At the OFR2 level, Y<sub>2</sub>Pt<sub>3</sub>Cu [R-3m, No. 166] shows a density of states N(E) averaged over approximately E<sub>F</sub> ± 0.2 eV of 0.522 states/eV per atom.

According to r2SCAN, Cu<sub>8</sub>AuSe<sub>6</sub> [R-3, No. 148] has a real relative permittivity (n² − k²) at 633 nm of 7.5 and an ε<sub>2</sub> at 633 nm of 8.3.

At the r2SCAN+rVV10 level, non-crystalline silicon barium aluminum oxynitride (Ba/(Si+Ba+Al) = 0.18, Al/(Si+Ba+Al) = 0.16, N/(N+O) = 0.59) (remark: a learned potential made the glass) shows an average Z*(Al) of 2.68 e, an average Z*(Ba) of 2.71 e, an average Z*(N) of -2.31 e, an average Z*(O) of -2.01 e and an average Z*(Si) of 3.06 e.

At the r2SCAN level, Sr2RuGa2 [C2/m] shows an atomic volume of 25.8 Å³/atom.

At the r2SCAN level, Ag<sub>2</sub>Hg<sub>2</sub>Te<sub>3</sub>O<sub>12</sub> [P2<sub>1</sub>/c, No. 14] shows a ΔE<sub>hull</sub> of 0.0 meV atom⁻¹, a cohesive energy E<sub>c</sub> of 3.28 eV/atom, a mass per unit volume of 7.48 g/cm^3 and an energy of formation including the spin-orbit interaction of -0.763 eV/atom.

At the r2SCAN+rVV10 level, LiTl2AuTe2 [No. 72] shows a ΔE<sub>hull</sub> of 68 meV atom⁻¹, a cohesive energy E<sub>c</sub> of 2.94 eV/atom, a mass per unit volume of 8.54 g/cm^3 and an energy of formation including the spin-orbit interaction of -0.369 eV/atom.

At the r2SCAN level, Pd3Ge [Cmcm] shows a R(450 nm) of 50 %, a R(550 nm) of 56 %, a R(633 nm) of 59 % and a R(650 nm) of 60 %.

According to TASK, Sr<sub>2</sub>Sc<sub>2</sub>O<sub>2</sub>S<sub>3</sub> [C2/m, No. 12] has a calculated energy gap of 2.91 eV.

At the HSEsol level, rock-salt SrSe [Fm-3m, No. 225] shows a calculated energy gap of 2.93 eV. When it is measured, the band gap is 3.81 eV (NaCl type, single crystal, 2 K, indirect, X conduction band to Γ valence band).

According to PBEsol+SOC, Mg<sub>2</sub>Sc<sub>2</sub>Li [I4/mmm, No. 139] has a density of states N(E) averaged over approximately E<sub>F</sub> ± 0.2 eV of 1.027 states/eV per atom.

At the r2SCAN level, FeRhPdCu [F-43m] shows a C11 of 239 GPa, a C12 of 178 GPa and a C44 of 121 GPa.

According to r2SCAN + SOC, LiMnAlF<sub>6</sub> [P-31c, No. 163] has a magnetocrystalline anisotropy constant of -0.17 MJ/m³ and an anisotropy energy E<sub>ani</sub> of -0.10 meV per magnetic atom.

According to r2SCAN+rVV10 with HSE06 band edges, WO<sub>3</sub>(001) contacted by Pt<sub>2</sub>Si(112) (remark: this method failed a lab check: a barrier's change between two metals on one substrate) has an n-SBH of -0.52 eV and a p-SBH of 2.19 eV.

According to r2SCAN+rVV10, non-crystalline aluminum hafnium oxynitride (Hf/(Al+Hf) = 0.45, N/(N+O) = 0.46) (remark: a learned potential made the glass) has an ion-clamped dielectric constant of 4.65 and a static dielectric constant (electronic + ionic) of 16.3.

According to r2SCAN, Zr<sub>6</sub>CuSn<sub>2</sub> [P-62m, No. 189] has a real relative permittivity (n² − k²) at 633 nm of 1.0 and an ε<sub>2</sub> at 633 nm of 19.

According to r2SCAN + SOC, C<sub>13</sub>H<sub>9</sub>N<sub>3</sub>O<sub>2</sub> [P2<sub>1</sub>, No. 4] has a r2SCAN E<sub>g</sub> w/ SOC of 1.93 eV.